Q: What does r2SCAN give for a defect pair of substitutional B on the Si site and the F interstitial in zinc-blende Si0.5Ge0.5 (an ordered alloy) (remark: B_Si–F_i(0) can rearrange into a lower defect; B_Si–F_i can rearrange into a lower defect)?
A: The transition level above valence band (0/-2) is 0.64 eV.

Task: estimate the r2SCAN result for Ru3NiCo3 (space group R3m) (remark: doubtful).
Answer: formation energy 0.19 eV/atom

Task: estimate the PBEsol result for MgCd2BeTe4 (space group Pm).
Answer: volume 30.6 Å³/atom

Q: What does r²SCAN+rVV10 give for Ba2MgPd4Bi3 (space group P-4m2)?
A: The formation energy is -0.70 eV/atom.

Q: What does HSE06 give for zinc-blende MgSe (space group F-43m)?
A: The lattice constant a is 5.946 Å, the density is 3.264 g/cm³, the mean distance to the nearest neighbour is 2.575 Å, the shortest distance from Se to its first shell of neighbours is 2.575 Å and the longest distance from Se to its first shell of neighbours is 2.575 Å.
Measurements on MgSe (rock salt, Fm-3m) find a density of 4.21 g/cm³.

Q: What does r²SCAN+rVV10 with HSE06 band edges give for CdSnAs2(101) (I-42d) on a SnO2(110) (P42/mnm) substrate?
A: The valence offset (film less substrate) is 3.05 eV and the conduction offset (film less substrate) is 0.392 eV.

Q: What does HSE06 give for RbAg5Cl8 (space group P-1)?
A: The calculated least direct gap is 0.57 eV.

Task: estimate the r2SCAN result for spinel Yb2MgS4(110) surface (outermost layer YbS2, subsurface YbMgS2).
Answer: work function 5.14 eV

Q: What does r2SCAN give for IrCuZn3 (space group Cmmm)?
A: The volume is 13.2 Å³/atom.

Q: What does r²SCAN+rVV10 give for Mg2CdS3 (space group Fdd2)?
A: The static dielectric constant is 7.0.

Task: estimate the r²SCAN+rVV10 result for the Ba2ZnBi2(010) (Ibam)/SrMg2N2(10-11) (P-3m1) interface.
Answer: work of separation 0.48 J/m², shortest distance across 3.14 Å and interface dipole 0.09 eV

Q: What does r²SCAN+U give for AcVAsO6 (space group P312)?
A: The electrons per atom (filled shells, As 4s) is 0.7, the band centre from the valence band top (filled shells, As 4s) is -9.97 eV, the electrons per atom (filled shells, As 4p) is 1.1, the band centre from the valence band top (filled shells, As 4p) is -6.51 eV, the electrons per atom (filled shells, O 2p) is 4.8 and the band centre from the valence band top (filled shells, O 2p) is -3.66 eV.

Task: estimate the r²SCAN+U result for BaMn4O8 (space group I4/m).
Answer: elastic constant (C16) -30.9 GPa

Q: What does r2SCAN give for SrYAgS3 (space group C2/m)?
A: The gap slope with pressure is -51.2 meV/GPa, the calculated gap slope with log volume is 3.26 eV, the calculated least direct gap slope with log volume is 3.19 eV and the hydrostatic bulk modulus is 63.6 GPa.

Task: estimate the r2SCAN result for Sr2CaTi3O9 (space group Fmm2).
Answer: energy above hull 13 meV/atom, cohesive energy 6.46 eV/atom and density 4.77 g/cm³

Q: What does WC give for CaAg6Ge2 (space group P4/mmm)?
A: The formation energy is -0.18 eV/atom.

Task: estimate the r²SCAN with HSE06 band edges result for antisite Be on the Ge sublattice in BeGeN2 (space group Pna21) (remark: further charges may be stable).
Answer: emission width at 300 K (electron capture at charge -1) 0.67 eV

Q: What does Boltzmann equation in r²SCAN, with Ta's mass set to 45 give for Mg2NiTa2O8 (space group C2/m) (temperature: 300, grain: 50, mass of: Ta, mass: 45.0) (remark: without scattering by spins)?
A: The mean lattice thermal conductivity at 300 K by the Boltzmann equation in r2SCAN, with one element's mass changed is 10.08 W/(m K), the lattice thermal conductivity in its best direction at 300 K by the Boltzmann equation in r2SCAN, with one element's mass changed is 14.18 W/(m K), the lattice thermal conductivity in its worst direction at 300 K by the Boltzmann equation in r2SCAN, with one element's mass changed is 5.48 W/(m K), the ratio of the best direction's lattice thermal conductivity to the worst's at 300 K by the Boltzmann equation in r2SCAN, with one element's mass changed is 2.59, the mean lattice thermal conductivity with one isotope of each element at 300 K by the Boltzmann equation in r2SCAN, with one element's mass changed is 10.17 W/(m K) and the lattice thermal conductivity along a at 300 K by the Boltzmann equation in r2SCAN, with one element's mass changed is 6.54 W/(m K).

Task: estimate the HSE06 result for double perovskite Ca2MgIrO6.
Answer: calculated band gap 1.63 eV

Task: estimate the r²SCAN+U result for γ-MnO2(20-1) surface (space group C2/m) (on: cation) (remark: with the H2O split).
Answer: adsorption energy of H2O on a metal or metalloid ion -1.70 eV and adsorption energy of H2O on a metal or metalloid ion less that of NH3 0.03 eV

Q: What does r²SCAN+rVV10 shifted to the HSE06 gap give for Ba2Cd2O2SeS (space group P3m1)?
A: The refractive index at 589 nm (across c) is 2.35 and the refractive index at 589 nm (along c) is 2.16.

Q: What does r2SCAN give for NbNi2B2 (space group I4/mmm) (remark: the magnetic order is undecided)?
A: The largest atomic moment is 0.16 μB, the magnetisation is 0.00 T, the size of the spin polarisation at Fermi level is 0.00 % and the lead of parallel spins over the best other order is -3 meV per magnetic atom.

Q: What does LDA give for ordered TiS1.25Te0.75 (space group P3m1)?
A: The density of states within about 0.4 eV of the Fermi level is 0.532 states/eV per atom.

Task: estimate the r²SCAN+rVV10 result for amorphous silicon sodium oxide (Na/(Si+Na) = 0.16) (remark: a learned potential made the glass).
Answer: harmonic heat capacity (100 K) 0.293 J/(g K), harmonic heat capacity (150 K) 0.446 J/(g K), harmonic heat capacity (200 K) 0.572 J/(g K), harmonic heat capacity (250 K) 0.676 J/(g K), harmonic heat capacity (300 K) 0.763 J/(g K) and harmonic heat capacity (400 K) 0.895 J/(g K)